NbW5 [Cmmm] by r2SCAN meta-GGA => intensity reflection coefficient at 450 nm 52 %, intensity reflection coefficient at 550 nm 55 %, intensity reflection coefficient at 633 nm 58 %, intensity reflection coefficient at 650 nm 59 %
In7S10 [R32, rhombohedral] by r2SCAN+rVV10 => 298 K rms displacement ⟨u_c²⟩^(1/2) of indium atoms 0.119 Å, u_rms of In perpendicular to c at 298 K 0.132 Å, 298 K rms displacement ⟨u_c²⟩^(1/2) of sulfur atoms 0.141 Å, u_rms of S perpendicular to c at 298 K 0.134 Å
Bi2SeS2 [R-3m, rhombohedral], temperature: 900, bands: hse06, carriers: holes, doping: 19 by phonons at Γ and the response to a field (r2SCAN+rVV10) => static relative permittivity supplied to AMSET 58.1, effective polar phonon energy 26 meV
Al6Cu3Ni2Co [Pm, monoclinic] by r2SCAN+rVV10 => N(E) within ~0.4 eV of EF 0.267 states/eV per atom, spin polarization ratio near the Fermi energy -2.63 %, largest on-site spin moment 0.793 μ_B
orthorhombic lithium superoxide by r2SCAN meta-GGA => E_f -0.99 eV atom⁻¹
InRhRuTi [F-43m, cubic] by PET-OMat-S (machine-learned potential) => E_f -0.54 eV atom⁻¹
SnKFI2 [P21/m, monoclinic] by HSE06+D3(BJ) (remark: doubtful) => CBM effective mass 0.60 mₑ
Pt14MoV [Imm2, orthorhombic] by SOGGA => N(E) within ~0.4 eV of EF 1.298 states/eV per atom
Mn2MoF7 [C2221], (110) surface by r2SCAN+U => surface energy σ 0.67 J/m2
BeTlRbF4 [P21/m, monoclinic] by r2SCAN meta-GGA => principal EFG component Vzz at the Rb site -3.23 ×10²¹ V/m², quadrupole asymmetry parameter for rubidium 0.16, Rb quadrupolar coupling magnitude 10.4 MHz, highest NQR transition frequency for Rb 5.24 MHz, principal EFG component Vzz at the Tl site 1.29 ×10²¹ V/m², quadrupole asymmetry parameter for thallium 0.94
Au2Pt7 (0001) [P-31m, trigonal], 13.7 Å thick layer by HSE06 hybrid DFT => electron work function 5.86 eV
La5Ti5O17 [Pnnm], (010) surface, ending in O over LaO by r2SCAN meta-GGA => out-of-plane displacement of outer oxygen atoms (positive away from the slab centre) -0.08 Å
EuSHBr [P63mc, hexagonal] by r2SCAN+rVV10 => n-type DOS effective mass 0.97 mₑ, conduction-band effective DOS at 300 K 2.4e+19 cm⁻³, gap to the next-higher conduction band in the same spin channel 0.47 eV, energy of the opposite-spin conduction band minimum above the CBM 0.44 eV, effective mass (holes) 39 mₑ, DOS effective mass m*_DOS (holes) 27 mₑ
Cd2HgS2Te [P3m1] by r2SCAN meta-GGA (remark: without LO-TO splitting) => highest optical phonon frequency at Γ 285 1/cm
NbPt [P4/mmm] by DFT-LDA => lowest ω_opt(Γ) (< 0 if imaginary) 147.1 1/cm
ordered MgAl0.5Ga0.5AsO [Pc, monoclinic] by MACE-MPA-0 (machine-learned potential) => E_f -1.40 eV atom⁻¹
In2Pd3S2 [R-3m, rhombohedral] by r2SCAN meta-GGA => mean Bader charge on palladium atoms -0.14 e, mean Bader charge on indium atoms 0.81 e, mean Bader charge on sulfur atoms -0.60 e
YRhNi [Imma] by vdW-DF-cx => cell volume per atom 16.1 Å^3/atom
BaCo2Sn2O7 [C2/m] by r2SCAN+U => phonon free energy at 50 K 58 meV per atom, phonon free energy at 100 K 56 meV per atom, phonon free energy at 200 K 45 meV per atom, phonon free energy at 298 K 27 meV per atom, phonon free energy at 600 K -69 meV per atom, phonon free energy at 1000 K -252 meV per atom
IrV2Ti2 [I4/mmm, tetragonal] by r2SCAN meta-GGA => E_f -0.48 eV atom⁻¹
CuGa3As2Te2 [P-4m2], Cr on Cu's site by r2SCAN+rVV10 with HSE06 band edges => unpaired-electron count n_unp at a net charge of 0 5
ZnAu2Ba [R-3m, rhombohedral] by r2SCAN meta-GGA => DOS at the Fermi level (SOC included) 0.44 per eV per atom
Al2PbS4 [Cccm, orthorhombic], CB electrons by HSE06+SOC => thermopower at 900 K for a doping level of 1e+18 cm⁻³ -665 μV K⁻¹, thermopower at 900 K for a doping level of 1e+19 cm⁻³ -467 μV K⁻¹, thermopower at 900 K for a doping level of 1e+20 cm⁻³ -272 μV K⁻¹, thermopower at 900 K for a doping level of 1e+21 cm⁻³ -107 μV K⁻¹
RhLa4PSe2 [P2/m, monoclinic] by r2SCAN+rVV10 => mean Bader charge on lanthanum atoms 1.58 e, mean Bader charge on rhodium atoms -1.74 e, mean Bader charge on phosphorus atoms -1.81 e, mean Bader charge on selenium atoms -1.39 e